[r²SCAN] Pd3Zn2 (P4/mmm): reflectivity for light of wavelength 450 nm = 52 %, reflectivity for light of wavelength 550 nm = 58 %, reflectivity for light of wavelength 633 nm = 62 %, reflectivity for light of wavelength 650 nm = 63 %
[r²SCAN shifted to the HSE06 gap] La2H2TeS (#164): theoretical onset energy in excess of the band gap Eg = 0.04 eV, threshold energy for direct absorption of 10 per micrometer = 3.31 eV, 589 nm absorption coefficient due to k-conserving transitions = 0.00 per μm, ideal PCE at 0.5 μm absorber thickness (direct transitions only) = 11.0 %
[SevenNet-l3i5 (machine-learned potential)] NbZn2 (#71), on the lattice of NbPd2: lowest zone-centre optic mode frequency (negative when imaginary) = 100.2 cm⁻¹
[PET-OMAD-S (machine-learned potential)] ordered GaAs0.8Sb0.2 (#160), at 1.5 GPa: atomic volume = 23.3 Å^3/atom
[r²SCAN+rVV10 with HSE06 band edges] Cu (111)/ML PbI2 junction (remark: this method failed a lab check: a barrier's change between two contacts, against spectra): p-type Schottky barrier = 2.70 eV
[r²SCAN with spin–orbit coupling] Li2B10H10 (#181), hole-type charge carriers (remark: The holes are so heavy that they may hop rather than move in bands, which the calculation assumes): Seebeck coefficient S at T = 300 K and doping concentration 1e+18 cm⁻³ = 791 uV/K, Seebeck coefficient S at T = 300 K and doping concentration 1e+19 cm⁻³ = 593 uV/K, Seebeck coefficient S at T = 300 K and doping concentration 1e+20 cm⁻³ = 395 uV/K, Seebeck coefficient S at T = 300 K and doping concentration 1e+21 cm⁻³ = 204 uV/K
[r²SCAN] Sr2Co2Ge2N (C2/m): EFG Vzz (Sr) = -1.59 ×10²¹ V/m², electric field gradient asymmetry η at the strontium nucleus = 0.83, magnitude of e²qQ/h at the Sr site = 11.7 MHz, highest NQR transition frequency for Sr = 1.84 MHz, EFG Vzz (Co) = -3.61 ×10²¹ V/m², electric field gradient asymmetry η at the cobalt nucleus = 0.99
[r²SCAN+rVV10] K2NpO4 (I4/mmm): crystallographic density Dx = 5.25 g/cm^3, formation energy ΔEcp relative to the most competing phases = -74 meV/atom, atomisation energy per atom = 5.34 eV per atom
[LDA] CdHgZn5Se7 (#160) (remark: doubtful: it includes the strain energy of another functional's geometry): formation energy from the elements = -0.49 eV per atom
[r²SCAN] Y2GaAl2 (#12): ħω_p = 2.61 eV, root-mean-square Fermi velocity = 3.41 ×10⁵ m/s, ρ·λ = 26.7 ×10⁻¹⁶ Ω m², smallest intraband plasma frequency = 2.19 eV, plasma frequency along the direction where it is highest = 3.14 eV, ρλ product along the best axis = 18.7 ×10⁻¹⁶ Ω m²
[r²SCAN] V3InC (#63): resistivity–mean free path product along the worst axis = 52.3 ×10⁻¹⁶ Ω m²
[HSE06] a-O66.67Si33.33, Mo(Si), mean over sites (remark: this method failed its lab check; a learned potential made the glass; HSE06 spreads holes too much in silica): (2+/+) double donor level above the valence band = 1.39 eV, (2+/+) double donor level below the conduction band = 6.10 eV, (+/0) donor level above the valence band = 3.32 eV, (+/0) donor level below the conduction band = 4.17 eV, (0/-) acceptor level above the valence band = 5.83 eV, (0/-) acceptor level below the conduction band = 1.67 eV
[r²SCAN] Sr2YGaS5 (Cmc21): E_hull = 19 meV/atom, atomisation energy per atom = 4.84 eV per atom, crystallographic density Dx = 3.79 g/cm^3
[r²SCAN+rVV10] C7H13NO8 (#4): electron effective mass m* = 8.60 m₀
[r²SCAN] Y4ZrAs5 (#87): minimum Zr–As interatomic distance = 2.79 Å, minimum Y–As interatomic distance = 2.86 Å
[HSE06] Cr2Zr2TiO12 (#2): theoretical direct band gap = 3.55 eV
[r²SCAN] SrPdO3 (#194): formation energy from the elements = -1.57 eV per atom
[r²SCAN+U] Ce2O2IBr (#99): electron mass m* in the basal (ab) plane = 1.9 m₀
[r²SCAN] HfTa2O4 (#141): lowest zone-centre optic mode frequency (negative when imaginary) = -237.7 cm⁻¹
[r²SCAN] ZrAs2O7 (P21/c): energy offset between the first and second valence bands = 0.00 eV
[r²SCAN+rVV10] (Bi0.6335As0.3665)2Te3 (#166), chemically disordered alloy: energy of mixing = 14.9 meV/atom, regular-solution interaction parameter = 0.160 eV per shared site, crystallographic density Dx = 7.05 g/cm^3, relative volume of mixing ΔV_mix/V_Vegard = 1.8 %
[r²SCAN+U] La2CuFeO6 (R-3): m(Cu) = -0.87 Bohr magnetons, m(Fe) = 3.75 Bohr magnetons, m(O) = -0.04 Bohr magnetons
[r²SCAN+rVV10] Ba2Sn2Bi (#65): bulk modulus K = 35 GPa
[r²SCAN with spin–orbit coupling] InAlS3 (#36), conduction electrons: Seebeck coefficient S at T = 300 K and doping concentration 1e+18 cm⁻³ = -486 uV/K, Seebeck coefficient S at T = 300 K and doping concentration 1e+19 cm⁻³ = -291 uV/K, Seebeck coefficient S at T = 300 K and doping concentration 1e+20 cm⁻³ = -122 uV/K, Seebeck coefficient S at T = 300 K and doping concentration 1e+21 cm⁻³ = -39 uV/K
[MS1] LaAlTa2O8 (#65) (remark: doubtful): electron effective mass m* = 8.80 m₀
[r²SCAN] Ca2MgSi2 (#127): Ca 3d projected DOS at the Fermi level (states/eV per Ca atom) = 0.46, Si 3p projected DOS at the Fermi level (states/eV per Si atom) = 0.55
[PBEsol+D3] Cu2HgIn2Se3S2 (Cm): alloy formation enthalpy from the Cm parent compounds Cu2HgIn2S5 and Cu2HgIn2Se5 = -4.711 meV/atom
[r²SCAN] MgIrPdIn (#216): DOS at EF with SOC = 0.40 per eV per atom
[r²SCAN+rVV10] C24H24N6O8S2Zn (#2): Pugh ratio (K/G) = 2.31, longitudinal speed of sound = 4.96 km s⁻¹, transverse wave speed cT = 2.60 km s⁻¹, mean sound velocity vm = 2.90 km s⁻¹, T_Debye = 416 K, minimal lattice thermal conductivity (k_min) = 1.3 W m⁻¹ K⁻¹
[HSE06] delafossite CuTaN2 (R-3m): theoretical direct band gap = 1.75 eV
[r²SCAN] BaAu2ZnAl (#119): interband imaginary permittivity ε″ at 3 eV = 6.8, interband imaginary permittivity ε″ at 5 eV = 5.1
[r²SCAN] CaAg2Se2 (P-3m1): rms vibrational amplitude of silver along a single axis at T = 298 K = 0.150 Å, rms vibrational amplitude of calcium along a single axis at T = 298 K = 0.112 Å, rms vibrational amplitude of selenium along a single axis at T = 298 K = 0.104 Å